Calculated properties

1. Ba2AgInO4 [P4/mmm]: r2SCAN electron Fröhlich coupling constant 1.95, electron polaron binding energy E$_p$ 77 meV, electron polaron effective mass 0.47 m_0, average ħω_LO 39 meV
2. SnBrCl [Pnma]: r²SCAN+rVV10 and r²SCAN electron Fröhlich coupling constant 4.07, electron polaron binding energy E$_p$ 86 meV, average ħω_LO 20 meV
3. BaPd(SeO$_3$)$_2$ [C2/c]: r2SCAN electron Fröhlich coupling constant 8.88, hole polaron coupling constant (Froehlich alpha) 4.55, polaronic binding energy of a hole 172 meV, hole effective mass including the polaron correction 7.2 m_0, average ħω_LO 35 meV
4. Ca$_{12}$Bi$_4$PN$_3$ [Im$\bar{3}$m]: r²SCAN+rVV10 and r²SCAN electron Fröhlich coupling constant 0.687, electron polaron binding energy E$_p$ 21 meV, electron polaron effective mass 0.29 m_0, hole polaron coupling constant (Froehlich alpha) 0.594, polaronic binding energy of a hole 18 meV, hole effective mass including the polaron correction 0.25 m_0
5. Y4Al2O9 [P21/c]: r2SCAN electron Fröhlich coupling constant 2.22, electron polaron binding energy E$_p$ 151 meV, electron polaron effective mass 0.77 m_0, average ħω_LO 66 meV
6. BiInS$_3$ [P2$_1$/m]: r²SCAN+rVV10 and r²SCAN electron Fröhlich coupling constant 1.01, electron polaron binding energy E$_p$ 30 meV, electron polaron effective mass 0.37 m_0, hole polaron coupling constant (Froehlich alpha) 1.61, polaronic binding energy of a hole 49 meV, hole effective mass including the polaron correction 1.1 m_0
7. alpha-Zr$_2$N$_2$S: r2SCAN electron Fröhlich coupling constant 0.750, electron polaron binding energy E$_p$ 49 meV, electron polaron effective mass 0.50 m_0, hole polaron coupling constant (Froehlich alpha) 0.772, polaronic binding energy of a hole 51 meV, hole effective mass including the polaron correction 0.55 m_0
8. K$_3$LiP$_2$O$_7$ [C222$_1$]: r2SCAN electron Fröhlich coupling constant 3.65, electron polaron binding energy E$_p$ 172 meV, electron polaron effective mass 1.2 m_0, hole polaron coupling constant (Froehlich alpha) 15.0, average ħω_LO 45 meV
9. Sn(BF$_4$)F [Cc]: r²SCAN+rVV10 and r²SCAN electron Fröhlich coupling constant 9.40, hole polaron coupling constant (Froehlich alpha) 8.90, average ħω_LO 36 meV
10. La$_2$N$_2$Te [C2/c]: r2SCAN electron Fröhlich coupling constant 0.912, electron polaron binding energy E$_p$ 33 meV, electron polaron effective mass 0.54 m_0, hole polaron coupling constant (Froehlich alpha) 1.34, polaronic binding energy of a hole 49 meV, average ħω_LO 36 meV
11. Ca$_3$SiO$_4$Cl$_2$ [P2$_1$/c]: r2SCAN electron Fröhlich coupling constant 3.11, electron polaron binding energy E$_p$ 156 meV, electron polaron effective mass 1.2 m_0, average ħω_LO 48 meV
12. BaSrAuAs [F$\bar{4}$3m]: r²SCAN+rVV10 and r²SCAN electron Fröhlich coupling constant 0.344, electron polaron binding energy E$_p$ 6.7 meV, electron polaron effective mass 0.17 m_0, average ħω_LO 19 meV
13. LaSe$_2$ [P2$_1$/c]: r²SCAN+rVV10 and r²SCAN electron Fröhlich coupling constant 0.930, electron polaron binding energy E$_p$ 18 meV, electron polaron effective mass 0.48 m_0, average ħω_LO 19 meV
14. CsAgO [I4/mmm]: r²SCAN+rVV10 and r²SCAN electron Fröhlich coupling constant 2.05, electron polaron binding energy E$_p$ 48 meV, electron polaron effective mass 0.60 m_0, hole polaron coupling constant (Froehlich alpha) 5.23, polaronic binding energy of a hole 128 meV, average ħω_LO 23 meV
15. ordered In$_{0.5}$Al$_{0.5}$As [R3m]: r²SCAN+rVV10 and r²SCAN electron Fröhlich coupling constant 0.114, electron polaron binding energy E$_p$ 3.9 meV, electron polaron effective mass 0.081 m_0, hole polaron coupling constant (Froehlich alpha) 0.255, polaronic binding energy of a hole 8.9 meV, hole effective mass including the polaron correction 0.40 m_0
16. Ba$_2$ZnWO$_6$ [Fm$\bar{3}$m]: r2SCAN electron Fröhlich coupling constant 3.58, electron polaron binding energy E$_p$ 241 meV, electron polaron effective mass 3.7 m_0, hole polaron coupling constant (Froehlich alpha) 3.07, polaronic binding energy of a hole 205 meV, average ħω_LO 64 meV